DFT results

When P42/nmc ZrO2(100) on F-43m ScAuSn(110) is calculated with r2SCAN+rVV10 with HSE06 band edges, the valence band step from ScAuSn to ZrO₂ is -4.91 eV and the conduction band step from ScAuSn to ZrO₂ is 0.62 eV. When GeS(001) (Pnma) grown on Rb₂Te(110) (Fm3̄m) is calculated with r2SCAN+rVV10 with HSE06 band edges, the valence band step from Rb₂Te to GeS is 0.02 eV and the conduction band step from Rb₂Te to GeS is -0.81 eV. When PbSe(110) (Fm3̄m) grown on CdSe(110) (F4̄3m) is calculated with r2SCAN+rVV10 with HSE06 band edges, the valence band step from CdSe to PbSe is 1.00 eV. When Fm-3m NaF(100) on P42/mnm MgTa2O6(100) is calculated with r2SCAN+rVV10 with HSE06 band edges, the valence band step from MgTa₂O₆ to NaF is -1.90 eV and the conduction band step from MgTa₂O₆ to NaF is 2.50 eV. We ran r2SCAN+rVV10 with HSE06 band edges on SiO₂(001) (P4₁2₁2) grown on PbF₂(111) (Fm3̄m) and found that its valence band step from PbF₂ to SiO₂ is -1.26 eV. When ZnS(111)A (F4̄3m) grown on Sr₂NBr(0001) (R3̄m) is calculated with r2SCAN+rVV10 with HSE06 band edges, the valence band step from Sr₂NBr to ZnS is -2.29 eV and the conduction band step from Sr₂NBr to ZnS is -1.76 eV. When K₂SiF₆(111) (Fm3̄m) grown on Nb₂O₅(100) (C2/c) is calculated with r2SCAN+rVV10 with HSE06 band edges, the valence band step from Nb₂O₅ to K₂SiF₆ is -1.64 eV and the conduction band step from Nb₂O₅ to K₂SiF₆ is 4.45 eV. We ran r2SCAN+rVV10 with HSE06 band edges on KBiS₂(112̄0) (R3̄m) grown on YOF(0001) (R3̄m) and found that its valence band step from YOF to KBiS₂ is 2.13 eV and its conduction band step from YOF to KBiS₂ is -2.84 eV. We ran r2SCAN+rVV10 with HSE06 band edges on GaF₃(011̄2) (R3̄c) grown on LaAlO₃(0001) (R3̄c) and found that its valence band step from LaAlO₃ to GaF₃ is -3.12 eV and its conduction band step from LaAlO₃ to GaF₃ is -0.601 eV. When P63/mmc InGaO3(0001) on Pn-3m Cu2O(111) is calculated with r2SCAN+rVV10 with HSE06 band edges, the valence band step from Cu₂O to InGaO₃ is -2.36 eV and the conduction band step from Cu₂O to InGaO₃ is -1.02 eV. We ran r2SCAN+rVV10 with HSE06 band edges on Mg₂V₂O₇(010) (P1̄) grown on C(100) (Fd3̄m) and found that its valence band step from C to Mg₂V₂O₇ is -2.74 eV and its conduction band step from C to Mg₂V₂O₇ is -3.82 eV. We ran r2SCAN+rVV10 with HSE06 band edges on LiF(100) (Fm3̄m) grown on BaO(100) (Fm3̄m) and found that its valence band step from BaO to LiF is -4.24 eV and its conduction band step from BaO to LiF is 4.38 eV. When BN(110) (F4̄3m) grown on Bi₁₂GeO₂₀(110) (I23) is calculated with r2SCAN+rVV10 with HSE06 band edges, the valence band step from Bi₁₂GeO₂₀ to BN is -0.01 eV. When CuAlSe₂(110) (I4̄2d) grown on ZnGeP₂(110) (I4̄2d) is calculated with HSE06 (remark: not checked against measurements), the valence band step from ZnGeP₂ to CuAlSe₂ is -0.23 eV and the conduction band step from ZnGeP₂ to CuAlSe₂ is 0.21 eV. When P63/mmc MoS2(0001) on F-43m SiC(111)B is calculated with r2SCAN+rVV10 with HSE06 band edges, the valence band step from SiC to MoS₂ is 0.03 eV and the conduction band step from SiC to MoS₂ is -0.75 eV. We ran r2SCAN+rVV10 with HSE06 band edges on Fm-3m SrS(100) on R-3m NaInSe2(01-12), fit 2 and found that its valence band step from NaInSe₂ to SrS is 1.09 eV and its conduction band step from NaInSe₂ to SrS is 2.73 eV.